Simulation summary

Formula & Space group & Theory & Formation energy referenced to the Pnma phases of BaCaGe and BaMgGe [meV per atom] \\
\hline
Ba$_2$CaMgGe$_2$ & Pmc2$_1$ & HSE06 hybrid DFT & 11.97 \\